Compound	Space group	System	Theory	Remark	Result
tetragonal VNi3 (001)/rhombohedral AlF3 (01-12)	-	-	r2SCAN+rVV10	-	shortest distance across 1.97 Å; interface dipole -0.230 eV
PdTe2	Cmc21	-	r2SCAN+rVV10	-	electrons per atom (filled shells, Pd 4d) 9.1; band centre from the Fermi level (filled shells, Pd 4d) -4.04 eV; electrons per atom (filled shells, Te 5s) 1.9; band centre from the Fermi level (filled shells, Te 5s) -11.71 eV; electrons per atom (filled shells, Te 5p) 4.1; band centre from the Fermi level (filled shells, Te 5p) -3.37 eV
TlSnAsF6	P3, no. 143	-	r2SCAN+rVV10 shifted to the HSE06 gap	-	refractive index at long wavelengths 1.75; electronic permittivity 3.07; refractive index at 589 nm 1.79; birefringence at long wavelengths 0.070; birefringence at 589 nm 0.077; Abbe number 28
BeHgZn3Se5	C2, no. 5	Imm2 site ordering, fraction of unlike pairs = 20%	HSE06 hybrid DFT	-	lattice constant a 5.632 Å; lattice constant b 28.91 Å; lattice constant c 3.979 Å; density 5.801 g/cm³; mean distance to the nearest neighbour 2.428 Å
Cs3NaCr2Br9	P-3m1, no. 164	-	HSE06 hybrid DFT	-	sizes of the largest moments within atomic spheres (Cr) 3.28 μB
PbMgI4	C2/m, no. 12	-	r2SCAN+rVV10 shifted to the HSE06 gap	-	refractive index at long wavelengths 2.28; electronic permittivity 5.22; refractive index at 589 nm 2.42; birefringence at long wavelengths 0.133; birefringence at 589 nm 0.168; Abbe number 12
K2VO2(PO4)	P21/c	-	r2SCAN meta-GGA	without LO-TO splitting	highest zone-center phonon 1201 cm⁻¹
Pb5GeO8	P-1, no. 2	-2% equibiaxial strain in (001)	vdW-DF-cx	doubtful	hole mass (harmonic mean over directions) 1.296 m_e